DFT results

With r2SCAN+rVV10, we obtain for CdCl2-type CoCl2 a unit-cell volume (hexagonal axes) of 184.2 Å³, a number of formula units Z of 3 and a volume per atom of 20.47 Å³.
Calculations on HfNi5Al4 [P4/mmm] with optB88-vdW yield a unit-cell volume (Z = 1) of 127.9 Å³.
Calculations on TaWCo3 [Cc] with PET-OMat-S (machine-learned potential) yield a unit-cell volume (Z = 4) of 260.7 Å³.
With SevenNet-0 (machine-learned potential), we obtain for WInO4 [P21/c] a unit-cell volume (Z = 2) of 152.2 Å³.
With PBEsol, we obtain for MoFeCo4Al2 [R-3m] a unit-cell volume (hexagonal axes, 24 atoms) of 282.6 Å³ and a volume per atom of 11.77 Å³.
With PBEsol, we obtain for YCu3P2 [P-3m1] a unit-cell volume of 86.58 Å³ and a number of atoms in the cell of 6.
With PBEsol, we obtain for Rh7Si [Pmm2] a unit-cell volume (Z = 1) of 107.7 Å³.
With SevenNet-l3i5 (machine-learned potential), we obtain for HfSnO4 [P-4m2] a unit-cell volume (6 atoms) of 70.11 Å³.
Calculations on YRh5 [P6/mmm] with r2SCAN yield a unit-cell volume (Z = 1) of 99.84 Å³.
Calculations on LiMn4CrO8 [Cm] with r2SCAN+U yield a unit-cell volume of 296.2 Å³, a number of formula units Z of 2 and a volume per atom of 10.58 Å³.
With PBEsol, we obtain for VWCrN3 [P3m1] a unit-cell volume (6 atoms) of 53.12 Å³ and a volume per atom of 8.854 Å³.
With r2SCAN+U, we obtain for NiSiO4 [C2/m] a unit-cell volume (24 atoms) of 253.7 Å³.
Calculations on Co3PdMn4 [Im-3m] with r2SCAN+rVV10 yield a unit-cell volume (Z = 2) of 197.2 Å³ and a volume per atom of 12.32 Å³.
With r2SCAN, we obtain for BeSnF4 [C2] a unit-cell volume (12 atoms) of 175.6 Å³.
With rev-vdW-DF2, we obtain for tetragonal BiOCl [P4/nmm] a unit-cell volume of 112.8 Å³ and a number of formula units Z of 2.
Calculations on L12 FeCu3 [Pm-3m] with LDA (remark: not the ground state) yield a unit-cell volume of 43.86 Å³ and a number of atoms in the cell of 4.
With r2SCAN, we obtain for Sc2BiSe [Pmmn] a unit-cell volume of 189.6 Å³ and a number of atoms in the cell of 8.
With PBEsol, we obtain for WC [P63/mmc] a unit-cell volume (Z = 4) of 82.71 Å³.
With MACE-MPA-0 (machine-learned potential), we obtain for MnPdPtNi9 [P4mm] a unit-cell volume (Z = 1) of 143.2 Å³.
With PET-OMat-S (machine-learned potential), we obtain for Ni2Al3In3 [P2/m] a unit-cell volume of 144.6 Å³ and a number of formula units Z of 1.
Calculations on Mn5Al2Si3 [I4/mmm] with r2SCAN yield a unit-cell volume of 264.6 Å³, a number of formula units Z of 2 and a volume per atom of 13.23 Å³.
Calculations on TiCrB2 [Pmc21] with r2SCAN yield a unit-cell volume (Z = 2) of 74.16 Å³.
With EAM (force field), we obtain for WPd5Cu4 [P4/mmm] (remark: doubtful: it relaxed to a cell whose proportions differ from the given one's by over 8%) a unit-cell volume (Z = 1) of 141.4 Å³.
Calculations on RhSb [Pnma] with r2SCAN+rVV10 yield a unit-cell volume of 147.3 Å³ and a number of formula units Z of 4.